Calculated properties

crystal	space group	method	result	expt.
HfZrFe2	P4/mmm, tetragonal	r2SCAN + spin-orbit coupling	MAE per unit volume 1.67 MJ/m³	-
TiMn3Ir2Al2	P-4m2, tetragonal	r2SCAN + spin-orbit coupling	MAE per unit volume -5.86 MJ/m³; E_MAE -1.4 meV per magnetic atom	-
bismuth manganese trioxide (BiMnO3)	Pnma, orthorhombic	r2SCAN + spin-orbit coupling	MAE per unit volume 0.49 MJ/m³; E_MAE 0.19 meV per magnetic atom; μ₀H_a 1.6 T; dimensionless magnetic hardness (κ) 1.02; BH_max limit 118 kJ/m³; spin magnetization μ₀M 0.77 T	BiMnO3 (monoclinic perovskite, C2/c): saturation moment per atom 0.72 μB
CrRh8	I4/mmm, tetragonal	r2SCAN + spin-orbit coupling	MAE per unit volume -0.62 MJ/m³; E_MAE -0.47 meV per magnetic atom	-
Ni3RhIr2	Fddd, orthorhombic	r2SCAN + spin-orbit coupling	MAE per unit volume 0.15 MJ/m³; E_MAE 0.034 meV per magnetic atom	-
MnRhPtZn	F-43m	r2SCAN + spin-orbit coupling	MAE per unit volume 0.77 MJ/m³; E_MAE 0.27 meV per magnetic atom	-
PdPt	I4_1/amd, tetragonal	r2SCAN + spin-orbit coupling	MAE per unit volume -3.71 MJ/m³; E_MAE -0.35 meV per magnetic atom; spin magnetization μ₀M 0.34 T	-
CrFe3Ir12	P4/mmm, tetragonal	r2SCAN + spin-orbit coupling	MAE per unit volume -14.4 MJ/m³; E_MAE -5.0 meV per magnetic atom; spin magnetization μ₀M 0.13 T	-
MoNi4Pt5	P4/mmm, tetragonal	r2SCAN + spin-orbit coupling	MAE per unit volume 1.29 MJ/m³; E_MAE 0.27 meV per magnetic atom	-
TiCoRuSn	F-43m, cubic	r2SCAN + spin-orbit coupling	MAE per unit volume -0.19 MJ/m³; E_MAE -0.071 meV per magnetic atom	-
TlFe(AsO4)2	I-4m2, tetragonal	r2SCAN + spin-orbit coupling	MAE per unit volume 0.051 MJ/m³; E_MAE 0.046 meV per magnetic atom	-
Ni6RhPt5	Immm	r2SCAN + spin-orbit coupling	MAE per unit volume 5.04 MJ/m³; E_MAE 0.70 meV per magnetic atom; μ₀H_a 20 T; dimensionless magnetic hardness (κ) 4.04; BH_max limit 77 kJ/m³; spin magnetization μ₀M 0.62 T	-
VCr4Al	P4/mmm	r2SCAN + spin-orbit coupling	MAE per unit volume 0.16 MJ/m³; E_MAE 0.016 meV per magnetic atom; μ₀H_a 1.0 T; dimensionless magnetic hardness (κ) 1.12; BH_max limit 31 kJ/m³; spin magnetization μ₀M 0.40 T	-
MnPd12Pt3	P4/mmm, tetragonal	r2SCAN + spin-orbit coupling	MAE per unit volume -0.39 MJ/m³; E_MAE -0.58 meV per magnetic atom; spin magnetization μ₀M 0.42 T	-
K2Ru3O8	C2/m, monoclinic	r2SCAN + spin-orbit coupling	MAE per unit volume 1.42 MJ/m³; E_MAE 0.57 meV per magnetic atom	-
Fe7Al2	P-3m1	r2SCAN + spin-orbit coupling	MAE per unit volume 0.50 MJ/m³; E_MAE 0.049 meV per magnetic atom; μ₀H_a 0.68 T; dimensionless magnetic hardness (κ) 0.43; BH_max limit 636 kJ/m³; spin magnetization μ₀M 1.86 T	-